Calculated properties

crystal  space group  functional  energy offset between the first and second valence bands [eV]
K4InO3  P-1  r2SCAN  0.85